First-principles data

Ba6Hf5S16 (space group I4/mmm) by r2SCAN+SOC (remark: The undoped crystal's own electrons and holes change the coefficient by 10 μV/K or more up to 10¹⁹ per cm³ at 900 K, and the second set's often at heavier doping and lower temperature too. Those values, of which some even have their sign reversed, hang on the gap, and on giving electrons and holes the same relaxation time. r2SCAN usually makes a gap too narrow. HSE06 gives these bands a gap of 1.32 eV) -> S (undoped, 600 K) -512 μV/K, S (undoped, 900 K) -343 μV/K
B2 TbZn(110)/trirutile-type Bi$_{2}$MgO$_{6}$(110) by r2SCAN+rVV10 with HSE06 band edges (remark: this method failed a lab check: a barrier's change between two metals on one substrate; 4f levels left out) -> Schottky barrier height for electrons -1.10 eV, Schottky barrier height for holes 2.17 eV
cesium sodium iron chloride double perovskite (space group Fm$\bar{3}$m, #225), [001]–[110] shear strain: +0.75% by PBEsol -> min. optical phonon freq. at Γ (imag. as negative) 45.76 cm-1
Fm-3m Au(110) on Fddd SrN6(011) by r2SCAN+rVV10 (remark: this method failed a lab check: work of separation) -> work per unit area to separate the interface into two free surfaces 0.53 J/m^2
SrHf$_{0.25}$Ti$_{0.75}$O$_{3}$/BiScO$_{3}$ heterojunction on BiScO$_{3}$(001) by a dielectric-dependent hybrid+SOC -> valence band step from BiScO$_{3}$ to SrHf$_{0.25}$Ti$_{0.75}$O$_{3}$ -0.776 eV, calculated energy gap of SrHf$_{0.25}$Ti$_{0.75}$O$_{3}$ 3.689 eV, calculated energy gap of BiScO$_{3}$ 3.488 eV
GaZn$_{2}$Cu (space group Pmmn, #59) by r2SCAN -> E$_{f}$ -0.01 eV per atom
Co2O3 (space group C2/c) by r2SCAN+U+rVV10 -> exfoliation energy normalised by in-plane area 21.2 meV/Å^2
CdBeSi$_{2}$P$_{4}$ (space group I$\bar{4}$, #82), As substitutional on Si, Wyckoff position 2d (0, 0.5, 0.75) by r2SCAN with HSE06 band edges -> ZPL energy for hole capture by the 0 charge state 1.56 eV, structural relaxation energy after a defect of charge 0 captures a hole 0.22 eV, average phonon energy for hole capture in charge state 0 38 meV, lower limit of the Huang-Rhys parameter for hole capture at q = 0 5.8, ΔE$_{b}$ (classical, nonradiative hole capture, q = 0) 2.04 eV, PL band maximum ħω_max for radiative capture of a VBM hole in charge state 0 1.34 eV